LaScIn (space group P4/nmm)
functional: r²SCAN
formation energy relative to the convex hull: 104 meV atom⁻¹
atomization energy per atom: 3.84 eV atom⁻¹
electronic DOS g(E_F): 0.54 per eV per atom
band value of the electronic specific heat coefficient: 3.78 mJ/(mol K²)
D_calc: 5.72 g/cm^3

Cr2GeC (space group R-3m)
functional: r²SCAN
formation energy relative to the convex hull: 27 meV atom⁻¹
atomization energy per atom: 4.63 eV atom⁻¹
electronic DOS g(E_F): 0.59 per eV per atom
band value of the electronic specific heat coefficient: 5.52 mJ/(mol K²)
D_calc: 6.49 g/cm^3
experimental value: Cr2GeC (Cr2AlC type, P63/mmc): Sommerfeld coefficient 25 mJ/(mol K²) (specific heat); Cr2GeC (P63/mmc): density 6.88 g/cm³ (theoretical density from lattice parameters)

CuLi3Ni8 (space group #164)
functional: PBEsol+DMFT
linear specific heat coefficient γ: 128.0 mJ/(mol K²)

Au3BiSi (space group #31)
functional: r²SCAN
formation energy relative to the convex hull: 55 meV atom⁻¹
atomization energy per atom: 3.40 eV atom⁻¹
electronic DOS g(E_F): 0.21 per eV per atom
band value of the electronic specific heat coefficient: 2.45 mJ/(mol K²)
D_calc: 12.65 g/cm^3
formation enthalpy with spin-orbit coupling: 0.054 eV atom⁻¹

chalcopyrite As2BeSn
functional: r2SCAN+rVV10, harmonic
ratio of the frequencies just above and just below the lowest phonon gap in r2SCAN (1 for a gapless spectrum): 1.87
phonon zero-point energy computed with the r2SCAN functional: 44.7 meV atom⁻¹
r²SCAN-calculated S_vib at 298 K: 114.8 J/(mol K)

AlGaP2 (space group #11)
functional: GGA-PBEsol
wavenumber of the lowest-lying optical phonon at the Brillouin zone centre (negative if imaginary): 65.68 1/cm
linear CTE α_avg (300 K): 4.638 10⁻⁶/K
Grüneisen coefficient at a temperature of 300 K: 0.629
constant-pressure heat capacity (Cp) at 300 K: 85.48 J/(mol K)
S_298.15: 96.36 J/(mol K)

La2MgO6Rh (space group #2)
functional: r²SCAN
formation energy relative to the convex hull: 9 meV atom⁻¹
atomization energy per atom: 5.99 eV atom⁻¹
electronic DOS g(E_F): 0.29 per eV per atom
band value of the electronic specific heat coefficient: 6.9 mJ/(mol K²)
D_calc: 6.82 g/cm^3

Fe2Si2Tb (space group #139)
functional: r²SCAN
formation energy relative to the convex hull: 0.0 meV atom⁻¹
electronic DOS g(E_F): 0.27 per eV per atom
band value of the electronic specific heat coefficient: 3.15 mJ/(mol K²)
D_calc: 6.94 g/cm^3
μ_net without 4f moments: 5.03 μB per formula unit

As3Cd4Cs (space group #123)
functional: r²SCAN
wavenumber of the lowest-lying optical phonon at the Brillouin zone centre (negative if imaginary): 39.53 1/cm
linear CTE α_avg (300 K): 21.83 10⁻⁶/K
Grüneisen coefficient at a temperature of 300 K: 1.328
constant-pressure heat capacity (Cp) at 300 K: 199.84 J/(mol K)
S_298.15: 377.52 J/(mol K)

Sc6Co2Si (space group Immm)
functional: r²SCAN
formation energy relative to the convex hull: 37 meV atom⁻¹
atomization energy per atom: 4.59 eV atom⁻¹
electronic DOS g(E_F): 0.45 per eV per atom
band value of the electronic specific heat coefficient: 9.45 mJ/(mol K²)
D_calc: 4.04 g/cm^3

Ag2Al3PdZr3 (space group #189), using the Zr3Rh2PdAl3 cell parameters
functional: PBEsol+DMFT
linear specific heat coefficient γ: 9.783 mJ/(mol K²)

Ni4Rh2V (space group #1)
functional: r²SCAN
formation energy relative to the convex hull: 82 meV atom⁻¹
atomization energy per atom: 5.00 eV atom⁻¹
electronic DOS g(E_F): 1.05 per eV per atom
band value of the electronic specific heat coefficient: 17.36 mJ/(mol K²)
D_calc: 9.87 g/cm^3